First-principles data

V(S) in sulvanite-type copper tantalum sulfide was studied in DFT-HSE06, where its (+/0) level relative to the valence band maximum equals 0.86 eV, its (+/0) level's depth below the conduction band minimum equals 2.06 eV, its (0/-) level relative to the valence band maximum equals 2.57 eV and its (0/-) level's depth below the conduction band minimum equals 0.35 eV.
monoclinic KTe2O6 in C2/m was studied in r2SCAN shifted to the HSE06 gap, where its n(0) equals 1.95, its electronic dielectric constant equals 3.78, its refractive index at a wavelength of 589 nm equals 2.03, its long-wavelength birefringence equals 0.114, its birefringence at a wavelength of 589 nm equals 0.134 and its optical absorption edge at 1 μm⁻¹ (direct transitions only) equals 2.73 eV.
hexagonal MgMn6Sn6 in P6/mmm was studied in DFT-r2SCAN, where its density equals 7.14 g/cm^3, its energy above the lowest-energy combination of other phases equals 25 meV/atom, its cohesive energy per atom equals 3.18 eV/atom and its total density of states (TDOS) at EF equals 0.41 per eV per atom.
monoclinic KCr3O5 in C2/m was studied in r2SCAN+U, where its net magnetization equals 0.33 μ_B/atom.